Computed values

| Formula | Theory | Remark | Computed gap with tail states [eV] |
|---|---|---|---|
| amorphous Al2O3-MgO-SiO2-TiO2 (34.7 mol% MgO, 15.3 mol% SiO2 and 11.1 mol% TiO2, balance Al2O3) | HSE06 | a learned potential made the glass | 4.460 |
| amorphous Si82La11Mg7 oxynitride with 26% N | HSE06 | a learned potential made the glass | 4.741 |